Simulation summary

We ran r²SCAN with HSE06 band edges on a vacant Sc site (VSc) in CaO$_6$Sc$_2$Ti (space group R3, #146) (site 3a at 0 0 0.72, in the growth that favours it most) (remark: further charges may be stable) and found that its formation energy with Fermi level at valence band top (charge +3) is 1.81 eV, its formation energy with Fermi level at valence band top (charge +2) is 2.27 eV, its formation energy with Fermi level at valence band top (charge +1) is 3.22 eV, its formation energy with Fermi level at valence band top (charge 0) is 4.36 eV, its formation energy with Fermi level at valence band top (charge -1) is 5.96 eV and its formation energy with Fermi level at valence band top (charge -3) is 9.08 eV. When a vacant Ni site (VNi) in Bi$_4$Hf$_3$Ni$_4$ (space group I$\bar{4}$2m, #121) (in the growth that favours it most) is calculated with r²SCAN with HSE06 band edges, the formation energy with Fermi level at valence band top (charge 0) is 0.73 eV.